DFT results

## FrZn2HP2O8 in Cmce, orthorhombic
r2SCAN results
electric field gradient Vzz at Fr: -7.60 ×10²¹ V/m²
quadrupole asymmetry parameter for francium: 0.86
electric field gradient Vzz at Zn: -1.63 ×10²¹ V/m²
quadrupole asymmetry parameter for zinc: 0.07
abs(CQ) for Zn: 4.80 MHz
highest NQR transition frequency for Zn: 1.44 MHz

## thallium actinium silver sulfide TlAc2AgS4 in Cmcm, orthorhombic
r2SCAN+rVV10 results
electric field gradient Vzz at Tl: 7.00 ×10²¹ V/m²
quadrupole asymmetry parameter for thallium: 0.11
electric field gradient Vzz at Ag: -1.03 ×10²¹ V/m²
quadrupole asymmetry parameter for silver: 0.89
electric field gradient Vzz at Ac: 6.18 ×10²¹ V/m²
quadrupole asymmetry parameter for actinium: 0.63

## scandium ruthenium arsenide Sc6Ru5As in Immm, orthorhombic
r2SCAN results
electric field gradient Vzz at As: -1.09 ×10²¹ V/m²
quadrupole asymmetry parameter for arsenic: 0.24
abs(CQ) for As: 8.22 MHz
highest NQR transition frequency for As: 4.15 MHz

## yttrium cobalt indium carbide Y2Co2In2C in C2/m, monoclinic
r2SCAN results
electric field gradient Vzz at Y: -3.62 ×10²¹ V/m²
quadrupole asymmetry parameter for yttrium: 0.19
electric field gradient Vzz at Co: 1.57 ×10²¹ V/m²
quadrupole asymmetry parameter for cobalt: 0.70
abs(CQ) for Co: 16.0 MHz
highest NQR transition frequency for Co: 3.25 MHz

## intermetallic MnAu8In2 in Immm, orthorhombic
r2SCAN results
electric field gradient Vzz at Mn: 1.23 ×10²¹ V/m²
quadrupole asymmetry parameter for manganese: 0.85
abs(CQ) for Mn: 9.81 MHz
highest NQR transition frequency for Mn: 2.66 MHz
electric field gradient Vzz at In: -6.31 ×10²¹ V/m²
quadrupole asymmetry parameter for indium: 0.12

## nickel rhodium phosphide NiRhP in P-62m, hexagonal
r2SCAN results
electric field gradient Vzz at Ni: -1.92 ×10²¹ V/m²
quadrupole asymmetry parameter for nickel: 0.01
abs(CQ) for Ni: 7.52 MHz
highest NQR transition frequency for Ni: 3.76 MHz
electric field gradient Vzz at Rh: -2.85 ×10²¹ V/m²
quadrupole asymmetry parameter for rhodium: 0.33

## silver lead iridium chloride Ag2PbIrCl8 in P2/m, monoclinic
r2SCAN+rVV10 results
electric field gradient Vzz at Pb: 20.6 ×10²¹ V/m²
quadrupole asymmetry parameter for lead: 0.24

## intermetallic Mg2TiRh4Sn in P4/mmm, tetragonal
r2SCAN results
electric field gradient Vzz at Ti: 0.45 ×10²¹ V/m²
quadrupole asymmetry parameter for titanium: 0.00
abs(CQ) for Ti: 2.67 MHz
highest NQR transition frequency for Ti: 0.573 MHz
electric field gradient Vzz at Rh: 2.68 ×10²¹ V/m²
quadrupole asymmetry parameter for rhodium: 0.96

## MnCr2TeO8 in Cmmm
r2SCAN+U results
electric field gradient Vzz at Mn: -7.77 ×10²¹ V/m²
quadrupole asymmetry parameter for manganese: 0.09
abs(CQ) for Mn: 62.0 MHz
highest NQR transition frequency for Mn: 18.6 MHz
electric field gradient Vzz at Cr: 2.69 ×10²¹ V/m²
quadrupole asymmetry parameter for chromium: 0.51

## copper manganese telluride Cu2MnTe3 in P2_1/m, monoclinic
r2SCAN+rVV10 results
electric field gradient Vzz at Mn: -0.96 ×10²¹ V/m²
quadrupole asymmetry parameter for manganese: 0.05
abs(CQ) for Mn: 7.64 MHz
highest NQR transition frequency for Mn: 2.29 MHz

## BaPd2Au3 in P6/mmm
r2SCAN results
electric field gradient Vzz at Ba: 8.92 ×10²¹ V/m²
quadrupole asymmetry parameter for barium: 0.00
abs(CQ) for Ba: 50.9 MHz
highest NQR transition frequency for Ba: 25.5 MHz
electric field gradient Vzz at Pd: -7.69 ×10²¹ V/m²
quadrupole asymmetry parameter for palladium: 0.00

## actinium vanadium nitride Ac2VN3 in C2/c, monoclinic
r2SCAN results
electric field gradient Vzz at V: -3.38 ×10²¹ V/m²
quadrupole asymmetry parameter for vanadium: 0.58
abs(CQ) for V: 4.25 MHz
highest NQR transition frequency for V: 0.878 MHz